Simulation summary

## thallium aluminum sulfide (TlAlS2) (Pnma, #62)
r2SCAN+rVV10 results
unit cell volume (Z = 4): 394.7 Å³
volume per atom: 24.67 Å³

## Ba2Mg5Ag5 intermetallic (Pmmm, #47)
r²SCAN results
unit cell volume (12 atoms): 298.9 Å³
volume per atom: 24.91 Å³

## KCaBi intermetallic (Pnma, #62)
r2SCAN+rVV10 results
unit cell volume (Z = 4): 446.6 Å³
volume per atom: 37.22 Å³

## potassium sodium zinc arsenide (KNaZn2As2) (P-3m1, #164)
LDA results
volume of the unit cell: 133.7 Å³
number of atoms in the cell: 6